| Compound | Symmetry | Theory | Result |
|---|---|---|---|
| orthorhombic Rb2CuBr3 | #62 | r2SCAN+rVV10 | average net Bader charge per Rb atom 0.84 e; average net Bader charge per Cu atom 0.50 e; average net Bader charge per Br atom -0.72 e |
| orthorhombic Zn6GaAl5 | #65 | DFT-r2SCAN | average net Bader charge per Zn atom -0.35 e; average net Bader charge per Ga atom -0.42 e; average net Bader charge per Al atom 0.51 e |
| tetragonal Sc2ZnIn | #123 | DFT-r2SCAN | average net Bader charge per Sc atom 1.38 e; average net Bader charge per Zn atom -1.43 e; average net Bader charge per In atom -1.33 e |
| orthorhombic Ti2PdPt | #65 | DFT-r2SCAN | average net Bader charge per Ti atom 1.34 e; average net Bader charge per Pd atom -1.11 e; average net Bader charge per Pt atom -1.58 e |
| La2CuTe4 | P21 | r2SCAN+rVV10 | average net Bader charge per La atom 1.70 e; average net Bader charge per Cu atom 0.13 e; average net Bader charge per Te atom -0.88 e |
| Cd5TeS4 | I-4m2 | r2SCAN+rVV10 | average net Bader charge per Cd atom 0.87 e; average net Bader charge per Te atom -0.61 e; average net Bader charge per S atom -0.93 e |
| rhombohedral K3Cu(CN)4 | #161 | DFT-r2SCAN | average net Bader charge per K atom 0.88 e; average net Bader charge per Cu atom 0.68 e; average net Bader charge per C atom 0.72 e; average net Bader charge per N atom -1.55 e |
| La2Ni3CuSi4 | P-4m2 | DFT-r2SCAN | average net Bader charge per La atom 1.52 e; average net Bader charge per Ni atom -0.66 e; average net Bader charge per Cu atom -0.32 e; average net Bader charge per Si atom -0.18 e |
| monoclinic V4Cr2Ga3N3 | #15 | DFT-r2SCAN | average net Bader charge per V atom 1.25 e; average net Bader charge per Cr atom 0.93 e; average net Bader charge per Ga atom -0.59 e; average net Bader charge per N atom -1.69 e |
| monoclinic Ta2IrTe6 | #12 | r2SCAN+rVV10 | average net Bader charge per Ir atom -0.37 e; average net Bader charge per Ta atom 1.16 e; average net Bader charge per Te atom -0.32 e |
| monoclinic Ti9In3O2 | #5 | DFT-r2SCAN | average net Bader charge per Ti atom 0.86 e; average net Bader charge per In atom -1.54 e; average net Bader charge per O atom -1.55 e |
| wolframite-type FeVO4 | P2/c | r2SCAN+U | average net Bader charge per Fe atom 1.98 e; average net Bader charge per V atom 2.39 e; average net Bader charge per O atom -1.09 e |
| cubic CaYPd2 | #225 | DFT-r2SCAN | average net Bader charge per Ca atom 1.31 e; average net Bader charge per Y atom 1.66 e; average net Bader charge per Pd atom -1.49 e |
| tetragonal Li3AgAt4 | #121 | r2SCAN+rVV10 | average net Bader charge per Li atom 0.89 e; average net Bader charge per Ag atom 0.25 e; average net Bader charge per At atom -0.73 e |
| orthorhombic CaNiNb2N4 | #63 | DFT-r2SCAN | average net Bader charge per Ca atom 1.48 e; average net Bader charge per Ni atom 0.51 e; average net Bader charge per Nb atom 2.21 e; average net Bader charge per N atom -1.60 e |
| monoclinic Sc4AsPTe2 | #10 | DFT-r2SCAN | average net Bader charge per Sc atom 1.62 e; average net Bader charge per As atom -1.86 e; average net Bader charge per P atom -2.00 e; average net Bader charge per Te atom -1.31 e |
| La2IrAgGa | P21/m | DFT-r2SCAN | average net Bader charge per La atom 1.37 e; average net Bader charge per Ir atom -1.59 e; average net Bader charge per Ag atom -1.03 e; average net Bader charge per Ga atom -0.12 e |
| orthorhombic ZrGeAs | #62 | DFT-r2SCAN | average net Bader charge per Zr atom 1.62 e; average net Bader charge per Ge atom -0.52 e; average net Bader charge per As atom -1.10 e |
| orthorhombic PaNp2O6 | #71 | r2SCAN+U | average net Bader charge per Pa atom 2.96 e; average net Bader charge per Np atom 2.41 e; average net Bader charge per O atom -1.30 e |
| monoclinic Fe2CoPt8 | #12 | DFT-r2SCAN | average net Bader charge per Fe atom 0.96 e; average net Bader charge per Co atom 0.74 e; average net Bader charge per Pt atom -0.33 e |
| orthorhombic Ca3SnBi4 | #31 | r2SCAN+rVV10 | average net Bader charge per Ca atom 1.36 e; average net Bader charge per Sn atom -0.29 e; average net Bader charge per Bi atom -0.95 e |
| cubic InAl3P4 | #215 | DFT-r2SCAN | average net Bader charge per In atom 0.94 e; average net Bader charge per Al atom 2.18 e; average net Bader charge per P atom -1.87 e |
| orthorhombic Ba4InTaO8 | #65 | DFT-r2SCAN | average net Bader charge per Ba atom 1.55 e; average net Bader charge per In atom 1.93 e; average net Bader charge per Ta atom 2.96 e; average net Bader charge per O atom -1.39 e |
| tetragonal Y3Te2S | #139 | r2SCAN+rVV10 | average net Bader charge per Y atom 1.62 e; average net Bader charge per Te atom -1.51 e; average net Bader charge per S atom -1.84 e |
| monoclinic CoNi8Cu2 | #12 | DFT-r2SCAN | average net Bader charge per Co atom 0.23 e; average net Bader charge per Ni atom -0.03 e; average net Bader charge per Cu atom 0.02 e |
| cubic Rh2Sb | #225 | DFT-r2SCAN | average net Bader charge per Rh atom -0.35 e; average net Bader charge per Sb atom 0.69 e |
| triclinic C17H20O2 | #2 | r2SCAN+rVV10 | average net Bader charge per C atom 0.12 e; average net Bader charge per H atom 0.02 e; average net Bader charge per O atom -1.19 e |
| Pd7BiP2 | I4/mmm | DFT-r2SCAN | average net Bader charge per Pd atom -0.09 e; average net Bader charge per Bi atom 0.57 e; average net Bader charge per P atom 0.02 e |
| tetragonal Zr2AuGe2 | #127 | DFT-r2SCAN | average net Bader charge per Zr atom 1.48 e; average net Bader charge per Au atom -1.05 e; average net Bader charge per Ge atom -0.96 e |
| Tl6MoO12 | R-3 | DFT-r2SCAN | average net Bader charge per Tl atom 1.67 e; average net Bader charge per Mo atom 2.88 e; average net Bader charge per O atom -1.08 e |
| cubic Sr2BiNbO6 | #201 | DFT-r2SCAN | average net Bader charge per Sr atom 1.65 e; average net Bader charge per Bi atom 1.93 e; average net Bader charge per Nb atom 2.85 e; average net Bader charge per O atom -1.35 e |
| tetragonal Sc9MgZr2 | #123 | DFT-r2SCAN | average net Bader charge per Sc atom 0.65 e; average net Bader charge per Mg atom -0.81 e; average net Bader charge per Zr atom -2.51 e |